Computed values

Nb₄Mn₃Fe in Pmmm
functional: PBEsol
mean density of states in a window of roughly ±0.4 eV centred on EF: 0.711 states/eV per atom
degree of spin polarisation around EF: 22.76 %
maximum local spin moment: 0.826 μ_B

Ca3Pt7Al2 in C2/m
functional: PBEsol
mean density of states in a window of roughly ±0.4 eV centred on EF: 0.438 states/eV per atom

Ti3Co3Ge2Si in P-62m
functional: PBEsol
mean density of states in a window of roughly ±0.4 eV centred on EF: 0.797 states/eV per atom
degree of spin polarisation around EF: 1.65 %
maximum local spin moment: 0.090 μ_B

Al2Co3RhNi2 in Fmmm
functional: N12
mean density of states in a window of roughly ±0.4 eV centred on EF: 1.276 states/eV per atom
degree of spin polarisation around EF: -43.95 %
maximum local spin moment: 1.237 μ_B

Cu₄AlInS₆ in Cm, uniaxially strained by +1% along [001]
functional: LDA
mean density of states in a window of roughly ±0.4 eV centred on EF: 0.509 states/eV per atom

Hf₂MoPt in P4/mmm
functional: HISS
mean density of states in a window of roughly ±0.4 eV centred on EF: 0.482 states/eV per atom

TiNi₂SiGe in I4mm, 1/1 superlattice
functional: r²SCAN+rVV10
mean density of states in a window of roughly ±0.4 eV centred on EF: 0.686 states/eV per atom

Mg2HfPd9 in P4/mmm, neutral Pd-on-Mg antisite, 48-atom cell
functional: BEEF-vdW
mean density of states in a window of roughly ±0.4 eV centred on EF: 0.761 states/eV per atom

Ag6Cu5Al in Amm2, neutral Cu vacancy (next to 4 Ag and 8 Cu), 36-atom cell
functional: BEEF-vdW
mean density of states in a window of roughly ±0.4 eV centred on EF: 0.305 states/eV per atom

platinum, Fe_Pt center, 1 in every 27 substituted
functional: r2SCAN
remark: doubtful
mean density of states in a window of roughly ±0.4 eV centred on EF: 1.213 states/eV per atom
net magnetic moment of the simulation cell (spin only): 11.26 μ_B

Ni₇Cu₂ in P3̄1m, Ni_Cu× center, calculated in a cell of 27 atoms
functional: r2SCAN
mean density of states in a window of roughly ±0.4 eV centred on EF: 1.069 states/eV per atom
degree of spin polarisation around EF: -71.18 %
net magnetic moment of the simulation cell (spin only): 15.17 μ_B
maximum local spin moment: 0.758 μ_B

ScCoC in P42/mmc, no spin
functional: WC
mean density of states in a window of roughly ±0.4 eV centred on EF: 0.675 states/eV per atom

CaBiF₆ in P3̄
functional: r2SCAN
mean density of states in a window of roughly ±0.4 eV centred on EF: 0.852 states/eV per atom

Rb₄PtAs₂ in R3̄m, Sn_As center, 1 in every 8 substituted
functional: rev-vdW-DF2
mean density of states in a window of roughly ±0.4 eV centred on EF: 0.649 states/eV per atom

ZrSi₆C₃Ge₄ in Imm2
functional: LDA
mean density of states in a window of roughly ±0.4 eV centred on EF: 0.286 states/eV per atom

NiIn in P6₃/mmc
functional: BLYP
mean density of states in a window of roughly ±0.4 eV centred on EF: 0.547 states/eV per atom

Ta₃Ti₂Tl₃ in Amm2
functional: r2SCAN
mean density of states in a window of roughly ±0.4 eV centred on EF: 0.678 states/eV per atom

HfTi₃VN₅ in Cm, Oᵢ× center, calculated in a cell of 30 atoms
functional: HSE06
mean density of states in a window of roughly ±0.4 eV centred on EF: 0.246 states/eV per atom

CuPbSeTe in Amm2
functional: optB88-vdW
mean density of states in a window of roughly ±0.4 eV centred on EF: 0.479 states/eV per atom

Mg3Sc12Zr in P4/mmm, La substituting for Sc (site 2 of 5), 1 in 24
functional: r²SCAN+SOC
mean density of states in a window of roughly ±0.4 eV centred on EF: 1.438 states/eV per atom

InAlS₂ in I4/mcm
functional: HISS
mean density of states in a window of roughly ±0.4 eV centred on EF: 0.037 states/eV per atom

V₃TaS₂Se₄Te₂ in P3m1
functional: rev-vdW-DF2
mean density of states in a window of roughly ±0.4 eV centred on EF: 0.587 states/eV per atom
degree of spin polarisation around EF: -17.82 %
maximum local spin moment: 0.898 μ_B

TiCuAl2 in Cm, Hf substituting for Ti, 1 in 9
functional: r²SCAN+SOC
mean density of states in a window of roughly ±0.4 eV centred on EF: 0.594 states/eV per atom

Nb₆MoCr in I4/mmm, Cu_Cr center, 1 in every 4 substituted
functional: r²SCAN+rVV10
mean density of states in a window of roughly ±0.4 eV centred on EF: 0.995 states/eV per atom